Task: estimate the r²SCAN with HSE06 band edges result for a samarium atom occupying a strontium lattice site (Sm_Sr) in Sr₃Ta₆Si₄O₂₆ (P6̄2m) (at the chemical potential limit most favorable to the defect).
Answer: defect formation energy with E_F halfway between the VBM and CBM -0.70 eV